Simulation summary

KAg2SbS4 [I-42m] by r2SCAN+rVV10 -> total magnetic moment 0.00 μB per formula unit